DFT results

NiSi2 (space group I4/mcm); PBEsol; cell volume: 146.1 Å³; number of formula units Z: 4
barium zinc antimonide BaZnSb2 (space group P4/nmm, tetragonal); r2SCAN; volume of the unit cell: 243.3 Å³; number of atoms in the cell: 8; volume per atom: 30.41 Å³
NiAgCu6 intermetallic (space group P2/m, monoclinic); SevenNet-0 (machine-learned potential); volume of the conventional unit cell (8 atoms): 100.2 Å³
strontium germanide SrGe2 (space group P6/mmm, hexagonal); PET-OMat-S (machine-learned potential); cell volume (3 atoms): 79.56 Å³; volume per atom: 26.52 Å³
HgSc3NaSb3As (space group R3m, rhombohedral); PBE; cell volume V (hexagonal axes): 867.0 Å³; number of formula units Z: 3
iron gold fluoride FeAu2F8 (space group P2_1/c, monoclinic); PBE+U; cell volume V (22 atoms): 348.9 Å³; volume per atom: 15.86 Å³
gadolinium aluminum oxide Gd3AlO (space group Pm-3m, cubic); r²SCAN+rVV10; cell volume V (5 atoms): 108.0 Å³
tantalum niobium oxide TaNbO5 (space group P2/m, monoclinic); r2SCAN; unit-cell volume: 172.9 Å³; number of atoms in the cell: 14
indium gallium aluminum nitride InGaAl2N4 (space group I-4, tetragonal); LDA; unit cell volume: 185.8 Å³; number of formula units Z: 2
Cs2FCl (space group R-3m, rhombohedral); PBE+D3; cell volume (hexagonal axes, 12 atoms): 432.4 Å³
bismuth iridium vanadium telluride Bi2IrVTe6 (space group P2_1, monoclinic); r²SCAN+rVV10; conventional cell volume (20 atoms): 575.2 Å³; volume per atom: 28.76 Å³
Sc3Si2N3O4 (space group I-4m2, tetragonal); r2SCAN; conventional cell volume: 227.3 Å³; number of formula units Z: 2